Within r²SCAN, the Rh-Ag-In compound Rh4AgIn5 (space group P3m1) is found to have a volume of 18.9 Å³/atom. Within r²SCAN, the Ni-Cu compound NiCu3 (space group Pm-3m) is found to have a unscreened plasma energy of free electrons of 6.22 eV, a lowest plasmon of 5.44 eV, a plasmonic quality −ε1/ε2 at 633 nm of 0.31, a sunlight absorbed by an opaque piece of 32 %, a daylight through a 10 nm film of 22 % and a mean interband ε2 from 800 to 2500 nm of 35. Within r²SCAN, strontium telluride (Sr4Te3) (space group R-3m) (+1% axial strain in the [11-20] direction) is found to have a lowest optical phonon at the zone centre (negative if imaginary) of 37.64 cm⁻¹. N-type carriers in rubidium zinc hydride (Rb3ZnH5) (space group I4/mcm) was studied in HSE06 + SOC, where its Seebeck coefficient at 900 K (doping 1e+18 per cm³) equals -703 μV/K, its Seebeck coefficient at 900 K (doping 1e+19 per cm³) equals -504 μV/K, its Seebeck coefficient at 900 K (doping 1e+20 per cm³) equals -309 μV/K and its Seebeck coefficient at 900 K (doping 1e+21 per cm³) equals -130 μV/K. KRbMg3GeP4 (space group P2) (+1.2% axial strain in the [001] direction) was studied in HSE06 (remark: without LO-TO splitting), where its highest zone-center phonon frequency equals 380 cm-1. the Sc-Rh-Al compound Sc4RhAl12 (space group Im-3m) was studied in r²SCAN, where its unscreened plasma energy of free electrons equals 3.37 eV, its lowest plasmon equals 15.70 eV, its sunlight absorbed by an opaque piece equals 40 %, its daylight through a 10 nm film equals 17 % and its mean interband ε2 from 800 to 2500 nm equals 44. Within r²SCAN, Y4GaPS2 (space group P2/m) is found to have a density of states within about 0.2 eV of the Fermi level of 0.225 states/eV per atom. Within r²SCAN+U, MnAsO4 (space group Pnma) is found to have a quadrupole coupling size (As) of 14.8 MHz and a highest NQR line (As) of 7.56 MHz. vanadium arsenide (VAs2) (space group C2/m) was studied in HSE06 + SOC, where its undoped carriers of each sign (300 K) equals 1.5e+20 per cm³, its undoped carriers of each sign (600 K) equals 2.1e+20 per cm³ and its undoped carriers of each sign (900 K) equals 3e+20 per cm³. Within PBEsol, the Li-Zr-Cu-Au compound LiZrCuAu3 (space group R3m) (remark: doubtful: the cell and its end members may not have kept one structure) is found to have an energy of mixing from LiZrCu4 and LiZrAu4 in the F-43m structure of -59.58 meV/atom. Within RPBE, the Ti-Ta-V-Cr compound TiTa2VCr5 (space group P-3m1) (compare: elements) is found to have a band gap in RPBE of 0.00 eV. Within r²SCAN, the beta-MnNi(211) surface is found to have a work function of 4.23 eV. The (001) surface of Co(VO)2(PO4)2 (space group P21/c) (ending in O over half a plane of P and 2 O, from the bulk band edges) was studied in r²SCAN+U, where its surface ionization energy equals 7.02 eV. Within r²SCAN, yttrium fluoride (YF3) (space group P63/m) is found to have a formation energy of -4.47 eV/atom. Experimentally, YF3 (Pnma) has a formation enthalpy of -1718.4 kJ/mol, or -4.4525 eV/atom (298 K). thallium silver hafnium telluride (Tl2Ag2HfTe4) (space group C222) was studied in Boltzmann equation in r²SCAN, where its mean width of the phonons, as a share of their frequency, in r2SCAN at 300 K equals 27.8 %. samarium titanium germanide (SmTiGe) (space group P4/nmm) was studied in r²SCAN, where its bulk modulus equals 84 GPa.